We ran r²SCAN on orthorhombic CaNiAl4 in Pmma, no. 51 and found that its colour CIELAB (L*) is 84, its colour CIELAB (a*) is 0.00, its colour CIELAB (b*) is -1 and its colour CIELAB (C*) is 1.